Calculations on the (110) surface of Sr2RuH6 (space group Fm-3m) (8.0 Å film) with TPSS (remark: doubtful: it includes the strain energy of another functional's geometry) yield a surface energy of 0.71 J/m².

With r²SCAN, against HSE06's band edges, we obtain for a Mn_i center in Al2MgGeN4 (space group I-42m) a defect's donor level, below the conduction-band bottom of 1.27 eV, a defect's acceptor level, above the valence-band top of 4.30 eV and a defect's deepest level, from the nearer band edge of 1.97 eV.

With DFT-r2SCAN, we obtain for HfO2 (space group Pbca) an elastic constant (C44) of 80.2 GPa, an elastic constant (C55) of 144 GPa and an elastic constant (C66) of 110 GPa.

With r²SCAN+rVV10, we obtain for Bi2Ca (space group Cmcm) a states at the Fermi level of 0.29 per eV per atom.

Calculations on Rh5Ti3 (space group Pbam) with DFT-r2SCAN yield a bulk modulus of 225 GPa.

Calculations on CdAg4Si2S7 (space group Cc) with DFT-r2SCAN yield a highest polar longitudinal frequency of 577 cm-1.

With HSE06 + SOC, we obtain for valence-band holes in WSb2O6 (space group P-1) a Seebeck coefficient at 900 K (doping 1e+18 per cm³) of 732 μV/K, a Seebeck coefficient at 900 K (doping 1e+19 per cm³) of 534 μV/K, a Seebeck coefficient at 900 K (doping 1e+20 per cm³) of 337 μV/K and a Seebeck coefficient at 900 K (doping 1e+21 per cm³) of 146 μV/K.

With r²SCAN + SOC, we obtain for SnZnP14 (space group Pnma) a valence spin splitting of 0.00 meV, a valence spin splitting coefficient α of 0.00 eV Å, a conduction spin splitting of 0.00 meV and a conduction spin splitting coefficient α of 0.00 eV Å.

Calculations on V4ZnSe8 (space group F-43m) (temperature: 300) with DFT-r2SCAN yield a share of the heat-carrying phonons' scattering that is by four-phonon collisions at 300 K by the Boltzmann equation in r2SCAN of 2.8 % and a free path beyond which half of the heat is carried at 300 K by the Boltzmann equation in r2SCAN of 156.4 nm.

Calculations on a Hg_S center in cinnabar (HgS) (at the allowed chemical potentials that minimize its formation energy) with r²SCAN+rVV10 with HSE06 band edges (remark: further charges may be stable) yield a formation energy with Fermi level at valence band top (charge +2) of -0.84 eV, a formation energy with Fermi level at valence band top (charge +1) of 0.23 eV, a formation energy with Fermi level at valence band top (charge 0) of 1.30 eV, a formation energy with Fermi level at valence band top (charge -1) of 3.26 eV, a formation energy with Fermi level at valence band top (charge -2) of 5.35 eV and a formation energy with Fermi level at valence band top (charge -3) of 7.71 eV.

With optB86b-vdW, we obtain for CaO4 (space group C2/c) a density of states within about 0.2 eV of the Fermi level of 0.866 states/eV per atom.

With DFT-HSE06, we obtain for valence-band holes in DyTlSe2 (space group R-3m) a Seebeck coefficient at 900 K (doping 1e+18 per cm³) of 479 μV/K, a Seebeck coefficient at 900 K (doping 1e+19 per cm³) of 285 μV/K and a Seebeck coefficient at 900 K (doping 1e+20 per cm³) of 120 μV/K.